We ran DFT-LDA on Al3As4In (space group Pmm2) and found that its volume of the unit cell is 188.0 Å³ and its number of formula units Z is 1.
When AlAu (space group P6_3/mmc) is calculated with DFT (r2SCAN), the volume of the conventional unit cell (Z = 2) is 73.32 Å³ and the volume per atom is 18.33 Å³.
We ran r²SCAN+rVV10 on As4Sn2Sr3 (space group C2/c) and found that its volume of the unit cell is 1077 Å³, its number of formula units Z is 4 and its volume per atom is 29.92 Å³.
When TaC (space group P63mc) is calculated with DFT (r2SCAN), the volume of the unit cell is 111.6 Å³ and the number of formula units Z is 4.
When C11H15AuCl2N2O2 (space group P1) is calculated with r²SCAN+D3(BJ), the unit-cell volume (33 atoms) is 325.7 Å³.
When ordered Mg0.5Hg0.5Se (space group P-4m2) is calculated with PBEsol+D3(BJ), the volume of the unit cell (4 atoms) is 106.2 Å³.
We ran DFT (r2SCAN) on Ba2GaSe3 (space group C2/m) and found that its unit cell volume (Z = 16) is 3447 Å³ and its volume per atom is 35.91 Å³.
When Al5Cu4Fe2In3 (space group C2) is calculated with PET-OMat-S (machine-learned potential), the unit cell volume is 443.1 Å³ and the number of formula units Z is 2.
When Al2C2Mo3Ti (space group P3m1) is calculated with DFT (PBEsol), the unit cell volume (Z = 1) is 104.5 Å³ and the volume per atom is 13.07 Å³.
When AlCo (space group R-3m) is calculated with CHGNet 0.3.0 (machine-learned potential), the conventional cell volume (hexagonal axes) is 74.40 Å³, the number of formula units Z is 3 and the volume per atom is 12.40 Å³.
When LiMg2InTe4 (space group Pc) is calculated with r²SCAN+rVV10, the unit cell volume (Z = 2) is 529.1 Å³.
We ran PBE+D3(BJ) on Au3Mg (space group P6_3/mmc) and found that its volume of the unit cell is 137.3 Å³ and its number of atoms in the cell is 8.